Simulation summary

Crystal, Space group, Theory, Static relative permittivity
Cs2K2NaLi3Te4, Fmm2, r2SCAN meta-GGA, 9.1